Simulation summary

- cubic Ag3ReO4Te [P213]: r²SCAN (remark: no self-trapped carrier was found) electron self-trapping energy 0.00 eV